Computed values

- zinc-blende SiGe [F4̄3m], B dopant on a Si site next to a B dopant on a Si site, ordered arrangement of the alloy atoms: HSE06 (remark: B_Si–B_Si(-2) can rearrange into a lower defect; B_Si(-1) can rearrange into a lower defect) binding energy of the complex (positive means attraction) for p-type limit, E_F = E_v -0.39 eV, binding energy of the complex (positive means attraction) for E_F = E_v + E_g/2 -0.39 eV, binding energy of the complex (positive means attraction) for n-type limit, E_F = E_c -0.39 eV, binding energy of the complex (positive means attraction) for neutral pair from neutral constituents -0.39 eV
- bixbyite In₂O₃, Zn dopant on an In site next to a Zr dopant on an In site: HSE06 binding energy of the complex (positive means attraction) for Zn_In⁰ + Zr_In⁺ -> (Zn_In-Zr_In)⁺ 0.18 eV, binding energy of the complex (positive means attraction) for Zn_In⁻ + Zr_In⁺ -> (Zn_In-Zr_In)⁰ 0.48 eV